Computed values

As3PO2S4 (P21/m); r²SCAN+D4; ΔH_f -0.6 eV per atom
NaInTi2O6 (sodium indium titanium oxide) (Pmc21); HSE06; ΔH_f -2.6 eV per atom
SrSiTeO6 (P312); r²SCAN; ΔH_f -2.3 eV per atom
intermetallic Ca3Be2Al7 (R-3m); PBEsol; ΔH_f -0.2 eV per atom
TiNi2Si2 (titanium nickel silicide) (I4/mmm); r²SCAN; ΔH_f -0.6 eV per atom
LiLuO2 (lithium lutetium oxide) (P3m1); r²SCAN; ΔH_f -3.1 eV per atom
intermetallic BaCdPb3 (I4mm); r²SCAN; ΔH_f -0.4 eV per atom
Cs5MnO4 (P-1); r²SCAN; ΔH_f -1.4 eV per atom